According to DFT-r2SCAN, Ir3ThB2 [No. 191] has a vibrational entropy at 50 K of 28.8 J/(mol K), a vibrational entropy at 100 K of 75.6 J/(mol K), a vibrational entropy at 200 K of 145.2 J/(mol K), a vibrational entropy at 298 K of 195.0 J/(mol K), a vibrational entropy at 600 K of 292.8 J/(mol K) and a vibrational entropy at 1000 K of 367.2 J/(mol K). At the DFT-r2SCAN level, Zn2Cu7Sc3 [No. 166] shows an energy above the convex hull of 29 meV/atom, a cohesive energy of the solid of 3.76 eV/atom, a DOS at the Fermi level of 0.62 per eV per atom, a γ_bare of 17.5 mJ/(mol K²) and a calculated density of 6.77 g cm⁻³. At the DFT-r2SCAN level, ZrCrAgS4 [No. 11] shows an energy above the convex hull of 73 meV/atom, a cohesive energy of the solid of 4.53 eV/atom, a DOS at the Fermi level of 0.30 per eV per atom, a γ_bare of 4.90 mJ/(mol K²) and a calculated density of 4.45 g cm⁻³. At the DFT-r2SCAN level, MgCa8N4 [No. 87] shows an energy above the convex hull of 56 meV/atom, a cohesive energy of the solid of 3.67 eV/atom, a DOS at the Fermi level of 0.24 per eV per atom, a γ_bare of 7.3 mJ/(mol K²) and a calculated density of 2.30 g cm⁻³.